| crystal | space group | theory | result | measured |
|---|---|---|---|---|
| Ba2 Cu1 F14 Mg1 Sb2 | P$\bar{1}$ | r2SCAN | formation energy relative to the convex hull 78 meV per atom; cohesive energy E$_c$ 4.42 eV atom⁻¹; calculated density 4.76 g/cm³; formation energy E$_f$ calculated with spin–orbit coupling (SOC) -3.060 eV atom⁻¹ | - |
| C8H4CaO4 | P21/c | r2SCAN+rVV10 | formation energy relative to the convex hull 173 meV per atom; cohesive energy E$_c$ 5.76 eV atom⁻¹; calculated density 1.71 g/cm³ | - |
| ahlfeldite (NiSeO$_3$·2H$_2$O) | - | r2SCAN+U | formation energy relative to the convex hull 0.0 meV per atom; calculated density 3.53 g/cm³ | density 3.51 g/cm³ (ahlfeldite, calculated from X-ray cell) |
| Na2CdRhF8 | Cmmm | r2SCAN | formation energy relative to the convex hull 53 meV per atom; cohesive energy E$_c$ 3.66 eV atom⁻¹; calculated density 4.03 g/cm³ | - |